DFT results

r2SCAN, intrinsic part, bands filled at 300 K run on tetragonal Nb2Se (P4/nmm) finished: r2SCAN SHC = -390 ħ/e S/cm, collinear spin Hall conductivity from r2SCAN with spins parallel to the spin current = 513 ħ/e S/cm
r2SCAN, intrinsic part, bands filled at 300 K run on SrSnP (P4/nmm) finished: r2SCAN SHC = 36 ħ/e S/cm, collinear spin Hall conductivity from r2SCAN with spins parallel to the spin current = 41 ħ/e S/cm